First-principles data

F-43m ZnS(110) on Pbcn BiVO4(010) was studied in r2SCAN+rVV10 with HSE06 band edges, where its valence band offset (ZnS relative to BiVO₄) equals 1.68 eV and its conduction band offset (ZnS relative to BiVO₄) equals 1.53 eV.
Hg₃Cs₂I₈ (Cm) was studied in DFT (LDA), where its ΔE_f equals -0.68 eV atom⁻¹.
Pt4I3Br5 (P1) was studied in DFT-r2SCAN (remark: doubtful), where its reciprocal of the direction-averaged inverse hole effective mass equals 2.616 mₑ.
Within DFT-HSE06, neutral Gaᵢ in AlGa₂Ca (Pnma) (32-atom cell, from the pure elements) (remark: doubtful: it includes the strain energy of another functional's geometry) is found to have a defect formation energy of 0.94 eV.
RhZnY₂O₆ (P2₁/c) was studied in DFT-r2SCAN, where its Y 4d orbital occupancy per atom equals 1.2, its mean energy of the filled yttrium 4d states measured from the valence band edge equals -3.79 eV, its Zn 3d orbital occupancy per atom equals 9.9, its mean energy of the filled zinc 3d states measured from the valence band edge equals -5.30 eV, its Rh 4d orbital occupancy per atom equals 7.0 and its mean energy of the filled rhodium 4d states measured from the valence band edge equals -3.23 eV.
Within DFT-PBEsol, GaNi₂Nb (Immm) is found to have a unit-cell parameter a of 4.180 Å, a cell parameter along the b axis of 4.183 Å, a unit-cell edge length c of 5.904 Å, a volumetric mass density of 9.008 g/cm^3, an average nearest-neighbour interatomic distance of 2.557 Å and a Nb–neighbour distance averaged over the 8 closest atoms of 2.559 Å.
Within PBEsol+D3(BJ), BiBaNa (F-43m) (remark: doubtful) is found to have a wavenumber of the lowest-lying optical phonon at the Brillouin zone centre (negative if imaginary) of 104.3 cm^-1.
Within r2SCAN and r2SCAN+rVV10, Ba₆TeS₅ (C2/m) is found to have a maximum polar LO phonon wavenumber of 251 cm^-1.
Ga₈Ag₃Y₃ (Immm) was studied in DFT-r2SCAN (remark: metallic, and in good metals electrons carry most of the heat), where its bulk modulus divided by modulus of rigidity equals 1.76, its speed of sound (longitudinal) equals 4.63 km s⁻¹, its v_t equals 2.63 km s⁻¹, its mean sound velocity v_m equals 2.93 km s⁻¹, its Debye temperature equals 328 K and its minimum phonon thermal conductivity equals 0.78 W/m-K.
V_Sn in SnAg₂TeSe₂ (Cmc2₁) (in the growth that favours it most) was studied in r2SCAN+rVV10 with HSE06 band edges, where its charge-state +2 formation energy (E_F at the VB maximum) equals 1.86 eV, its charge-state 0 formation energy (E_F at the VB maximum) equals 1.26 eV, its charge-state -1 formation energy (E_F at the VB maximum) equals 1.94 eV, its charge-state -2 formation energy (E_F at the VB maximum) equals 2.71 eV and its charge-state -3 formation energy (E_F at the VB maximum) equals 4.03 eV.
Within r2SCAN + spin-orbit coupling, conduction electrons in Ge₄As₂Te₇ (R-3m) (remark: The undoped crystal's own electrons and holes change the coefficient by 10 μV/K or more up to 10¹⁹ per cm³ at 300 K, up to 10²⁰ at 600 K and up to 10²⁰ at 900 K, and the second set's often at heavier doping and lower temperature too. Those values, of which some even have their sign reversed, hang on the gap, and on giving electrons and holes the same relaxation time. r2SCAN can close a real gap) is found to have a 900 K Seebeck coefficient when doped to 1e+20 carriers per cubic centimeter of -102 μV/K.
ZnPuF₆·3H₂O (C2/c) was studied in DFT-r2SCAN, where its ΔE_f equals -2.17 eV atom⁻¹.